Experiment gives unstrained CdSnP2 (chalcopyrite, I-42d) an electron mass of 0.036 m_e (300 K). Within HSE06, CdSnP₂ chalcopyrite (-2% biaxial strain parallel to (100)) is found to have an electron band mass of 0.09 mₑ.